According to DFT-r2SCAN, monoclinic yttrium copper palladium oxide Y2CuPdO6 (space group P21/c) has a magnetic moment on the copper atom of 0.63 μB. At the DFT-r2SCAN level, cubic radium gadolinium tantalum oxide Ra2GdTaO6 (space group Fm-3m) shows a magnetic moment on the gadolinium atom of 6.85 μB. According to DFT-r2SCAN, tetragonal Ba-Mg-Ga compound Ba5MgGa2 (space group I4/mcm) has a magnetic moment on the gallium atom of 0.05 μB. At the DFT-r2SCAN level, tetragonal Co-Ti-Ga compound Co2TiGa (space group P4/mmm) shows a magnetic moment on the cobalt atom of 0.89 μB and a magnetic moment on the titanium atom of -0.38 μB. At the DFT-r2SCAN level, tetragonal Mn-Au compound MnAu2 (space group I4/mmm) shows a magnetic moment on the manganese atom of 4.15 μB and a magnetic moment on the gold atom of 0.03 μB. In experiments on it, the ordered moment is 3.04 μB (tetragonal, for Mn, 290 K). At the DFT-r2SCAN level, ZrTiCu4 (space group P4/mmm) shows a magnetic moment on the zirconium atom of -0.15 μB and a magnetic moment on the titanium atom of 0.41 μB. According to DFT-r2SCAN, rhombohedral Ba-Pt-Cu compound Ba6PtCu (space group R-3) has a magnetic moment on the copper atom of -0.03 μB. According to DFT-r2SCAN, tetragonal Rh-Pd-Au compound RhPd12Au3 (space group P4/mmm) has a magnetic moment on the rhodium atom of 1.41 μB.